Computed values

[r²SCAN] demartinite (potassium hexafluorosilicate): switching energy barrier ΔE (upper limit) = 643 meV atom⁻¹, upper bound on the polar well depth = 46.1 meV atom⁻¹, upper bound on the theoretical polarization switching field = 201 MV/cm, energy difference ΔE (non-polar reference minus polar structure) = 643 meV atom⁻¹